Simulation summary

orthorhombic BaCO$_{3}$(001)/cubic BP(111)B heterointerface | r²SCAN+rVV10 with HSE06 band edges | valence offset (film less substrate) -3.62 eV | conduction offset (film less substrate) 0.69 eV
Fd-3m Si(110) on F-43m AlP(110) | HSE06 hybrid DFT | valence offset (film less substrate) 1.09 eV; vs measured: the interface of AlP with Si: valence band offset 1.35 eV (Si's edge is the higher)
trigonal CaMg$_{2}$As$_{2}$(10$\bar{1}$1)/tetragonal Ba$_{2}$CaWO$_{6}$(001) heterointerface | r²SCAN+rVV10 with HSE06 band edges | valence offset (film less substrate) 3.14 eV | conduction offset (film less substrate) 0.74 eV
cubic SrZrO$_{3}$(110)/cubic ZnSe(110) heterointerface | r²SCAN+rVV10 with HSE06 band edges | valence offset (film less substrate) -2.04 eV | conduction offset (film less substrate) 0.471 eV
tetragonal ZrO$_{2}$(001)/X$_{1}$-La$_{2}$SiO$_{5}$(100) heterointerface | r²SCAN+rVV10 with HSE06 band edges | valence offset (film less substrate) -0.92 eV | conduction offset (film less substrate) -1.47 eV
cubic InSb(110)/tetragonal Sr$_{3}$Ti$_{2}$O$_{7}$(001) heterointerface | r²SCAN+rVV10 with HSE06 band edges | valence offset (film less substrate) 1.99 eV | conduction offset (film less substrate) -1.38 eV
tetragonal GeO$_{2}$(100)/stannite Cu$_{2}$CdGeTe$_{4}$(001) heterointerface | r²SCAN+rVV10 with HSE06 band edges | valence offset (film less substrate) -3.76 eV | conduction offset (film less substrate) -0.54 eV
F-43m TbNiSb(110) on Imma Zn2SnO4(100) [spinel (110)] | r²SCAN+rVV10 with HSE06 band edges (remark: 4f levels left out) | valence offset (film less substrate) 2.84 eV | conduction offset (film less substrate) 0.47 eV
cubic ZnSe(110)/C-type Pr$_{2}$O$_{3}$(110) heterointerface | r²SCAN+rVV10 with HSE06 band edges (remark: 4f levels left out) | valence offset (film less substrate) 1.81 eV | conduction offset (film less substrate) -0.892 eV
hexagonal LiO(10$\bar{1}$2)/half-Heusler YPtSb(100) heterointerface | r²SCAN+rVV10 with HSE06 band edges | valence offset (film less substrate) -1.82 eV | conduction offset (film less substrate) 1.90 eV
chalcopyrite CuBS$_{2}$(110)/tetragonal XeF$_{2}$(110) heterointerface | r²SCAN+rVV10 with HSE06 band edges | valence offset (film less substrate) 2.18 eV | conduction offset (film less substrate) 1.04 eV